| crystal | space group | functional | unit-cell volume (Z = 2) [Å³] |
|---|---|---|---|
| MgSiO<sub>3</sub> | #51 | PBEsol+D3(BJ) | 104.4 |